First-principles data

r2SCAN with the gap of HSE06, with independent particles gives the potassium beryllium arsenide K$_{4}$BeAs$_{2}$ (No. 166) a max. principal optical refractive index extrapolated to zero photon energy of 2.39 and an oscillator energy in the single-oscillator model of refractive index dispersion of 3.8 eV.
r2SCAN with the gap of HSE06, with independent particles gives the lanthanum titanium tantalum oxide LaTiTaO$_{6}$ (No. 33) a max. principal optical refractive index extrapolated to zero photon energy of 2.23 and an oscillator energy in the single-oscillator model of refractive index dispersion of 7.7 eV.